DFT results

C6H18MgN4O12S2 in #2 | r2SCAN+rVV10 | H–O nearest-neighbor distance 0.97 Å | N–H nearest-neighbor distance 1.02 Å | H–C nearest-neighbor distance 1.08 Å | N–C nearest-neighbor distance 1.33 Å | C–C nearest-neighbor distance 1.39 Å | O–S nearest-neighbor distance 1.47 Å
AgGaGe2As4 in I-4 | DFT-r2SCAN | net magnetization 0.00 Bohr magnetons per atom